With r2SCAN+U, we obtain for La2NiTcO6 (space group P2_1/c) a unit-cell volume (20 atoms) of 249.6 Å³.
Calculations on Sc6As3TeSe2 (space group C2/m) with mBEEF yield a unit-cell volume of 516.8 Å³ and a number of formula units Z of 2.
Calculations on SrBi2O6 (space group P-31m) with HSEsol yield a unit-cell volume (Z = 1) of 139.5 Å³ and a volume per atom of 15.50 Å³.
With r²SCAN, we obtain for FeSn2Ge (space group Cmcm) a conventional cell volume of 4003 Å³ and a number of atoms in the cell of 160.